{"compound": "C9H6OS", "space_group": "Pc", "method": "r2SCAN+rVV10", "energy above hull [meV/atom]": 196, "cohesive energy [eV/atom]": 5.32, "density [g/cm³]": 1.54}
{"compound": "ScCrBr6", "space_group": "P-31c", "method": "r2SCAN+U+rVV10", "energy above hull [meV/atom]": 12, "density [g/cm³]": 4.20}
{"compound": "C11H19NO8", "space_group": "P21", "method": "r2SCAN+rVV10", "energy above hull [meV/atom]": 199, "cohesive energy [eV/atom]": 4.52, "density [g/cm³]": 1.52}
{"compound": "cubic perovskite neodymium aluminum oxide", "method": "r2SCAN meta-GGA", "remark": "4f levels left out", "energy above hull [meV/atom]": 21, "density [g/cm³]": 6.93, "observed": "NdAlO3 (perovskite, R-3c): density = 6.89 g/cm³ (from unit-cell volume)"}
{"compound": "RbNaTiF6", "space_group": "P312", "method": "r2SCAN meta-GGA", "energy above hull [meV/atom]": 21, "cohesive energy [eV/atom]": 4.79, "density [g/cm³]": 2.80}
{"compound": "C3H9Al3NO14P3", "space_group": "Cc", "method": "r2SCAN+rVV10", "energy above hull [meV/atom]": 67, "cohesive energy [eV/atom]": 5.15, "density [g/cm³]": 2.22}
{"compound": "Li2PbThS4", "space_group": "P2/m", "method": "r2SCAN meta-GGA", "energy above hull [meV/atom]": 60, "cohesive energy [eV/atom]": 4.51, "density [g/cm³]": 5.29, "formation energy with spin-orbit coupling [eV/atom]": -1.508}
{"compound": "silver tungsten oxide", "space_group": "Pnnm", "method": "r2SCAN meta-GGA", "energy above hull [meV/atom]": 0.0, "cohesive energy [eV/atom]": 4.99, "density [g/cm³]": 8.12, "formation energy with spin-orbit coupling [eV/atom]": -1.400, "observed": "Ag2WO4 (high-temperature, Pnn2): density = 7.88 g/cm³; Ag2WO4 (phase not stated): formation enthalpy = -221.2 kcal/mol (298 K)"}